crystal & symmetry & method & ρλ along the c-axis [10⁻¹⁶ Ω m²] \\
\hline
ZrTi2MoGe2 & P4mm & DFT-r2SCAN & 29.09 \\
RuAl$_5$ & P-62m & DFT-r2SCAN & 12.26 \\
SrMgSi$_3$ & I-4m2 & DFT-r2SCAN & 24.01 \\
TiNbAs & P4/nmm & DFT-r2SCAN & 18.89 \\